Computed values

Zn3BeSe4 (P-4m2, #115) was studied in HSE06 with spin-orbit coupling where it matters, averaged at 300 K, over all directions, where its avg. mh* at the HSE06 level equals 0.59 mₑ.